At the HSE06+D3 level, Si3As2I3 (No. 147) shows a total spin moment of 0.00 μB/formula unit. According to r²SCAN, the osmium beryllium silicide Os3Be2Si4 (No. 70) has a total spin moment of 0.00 μB/formula unit. According to r²SCAN, Cs2BiClF4 (No. 123) has a total spin moment of 0.00 μB/formula unit. At the r²SCAN level, lutetium oxycarbonate (No. 63) shows a total spin moment of 0.00 μB/formula unit.